{"formula": "YPdZn", "sg": "Pnma", "xc": "DFT (r2SCAN)", "magnetic moment [μ_B/atom]": 0.00}
{"formula": "V-Rh-Pt compound V5Rh4Pt", "sg": "#123", "xc": "DFT (r2SCAN)", "magnetic moment [μ_B/atom]": 0.00}
{"formula": "GaAl4Sb5", "sg": "Imm2", "xc": "HSE06+D3", "magnetic moment [μ_B/atom]": 0.00}
{"formula": "Co-Ni-Cu compound CoNiCu3", "sg": "#160", "case": "(11-20) surface, 6.2 Å film", "xc": "DFT (PBEsol)", "magnetic moment [μ_B/atom]": 0.41}
{"formula": "CoGe3", "sg": "Cmce", "xc": "DFT (r2SCAN)", "magnetic moment [μ_B/atom]": 0.00}
{"formula": "Nb-Mo-Ga compound NbMoGa6", "sg": "#123", "xc": "hybrid DFT (HSE06)", "magnetic moment [μ_B/atom]": 0.12}
{"formula": "strontium copper oxide Sr2Cu2O5", "sg": "#13", "xc": "r2SCANh", "magnetic moment [μ_B/atom]": 0.00}
{"formula": "IrO3", "sg": "R-3c", "xc": "DFT (r2SCAN)", "magnetic moment [μ_B/atom]": 0.00}
{"formula": "GaSc4SbN", "sg": "#63", "xc": "DFT (r2SCAN)", "magnetic moment [μ_B/atom]": 0.11}
{"formula": "barium calcium iron oxide BaCaFe4O7", "sg": "#9", "xc": "r2SCAN+U", "magnetic moment [μ_B/atom]": 0.00}
{"formula": "B27-titanium monoboride", "xc": "hybrid DFT (HSE06)", "magnetic moment [μ_B/atom]": 0.12}
{"formula": "bismuth chromium indium oxide Bi2CrInO6", "sg": "#146", "xc": "hybrid DFT (HSE06)", "magnetic moment [μ_B/atom]": 0.30}
{"formula": "Mn-Fe-Al compound MnFeAl2", "sg": "#225", "case": "(110) surface, 4.1 Å film", "xc": "DFT (LDA)", "magnetic moment [μ_B/atom]": 1.20}
{"formula": "magnesium hexafluorostannate", "sg": "#148", "xc": "DFT (r2SCAN)", "magnetic moment [μ_B/atom]": 0.00}
{"formula": "MnAl", "sg": "Pm-3m", "case": "+1% biaxial strain in the (111) plane", "xc": "DFT (PBEsol)", "magnetic moment [μ_B/atom]": 0.93}
{"formula": "MgCu2-type Fe2Zr", "xc": "DFT (r2SCAN)", "magnetic moment [μ_B/atom]": 1.19, "experiment": "saturation moment per atom = 1.03 μB (MgCu2 type)"}
{"formula": "K2AgP", "sg": "Cmcm", "xc": "DFT (r2SCAN)", "magnetic moment [μ_B/atom]": 0.00}
{"formula": "strontium lead copper sulfide SrPb5Cu2S7", "sg": "#1", "xc": "DFT (r2SCAN)", "magnetic moment [μ_B/atom]": 0.00}
{"formula": "nickel platinum selenide NiPt2Se4", "sg": "#227", "xc": "DFT (r2SCAN)", "magnetic moment [μ_B/atom]": 0.00}
{"formula": "magnesium manganese titanium oxide MgMnTi2O6", "sg": "#146", "xc": "r2SCAN+U", "magnetic moment [μ_B/atom]": 0.00}
{"formula": "Ti-Zn compound Ti3Zn", "sg": "#59", "xc": "DFT (r2SCAN)", "magnetic moment [μ_B/atom]": 0.00}
{"formula": "V2SiO4", "sg": "#62", "xc": "DFT (r2SCAN)", "remark": "the magnetic order is undecided", "magnetic moment [μ_B/atom]": 0.00}
{"formula": "gold indium chromium sulfide AuInCr4S8", "sg": "#216", "xc": "DFT (r2SCAN)", "magnetic moment [μ_B/atom]": 0.86}
{"formula": "Sc-Fe-Pd compound Sc6FePd2", "sg": "#189", "xc": "DFT (r2SCAN)", "magnetic moment [μ_B/atom]": 0.09}